Computed values

CdCu<sub>4</sub>Sn (P6<sub>3</sub>mc) | r2SCAN, from the Fermi surface | ⟨ħω_p⟩ 5.35 eV
Mg2InN (P63/mmc) | r2SCAN, from the Fermi surface | ⟨ħω_p⟩ 4.88 eV
PtSiY<sub>2</sub> (Amm2) | r2SCAN, from the Fermi surface | ⟨ħω_p⟩ 2.82 eV
B2 MnNi (Pm-3m) | r2SCAN, from the Fermi surface | ⟨ħω_p⟩ 6.34 eV
hexagonal pentatitanium trisilicide | r2SCAN, from the Fermi surface | ⟨ħω_p⟩ 2.58 eV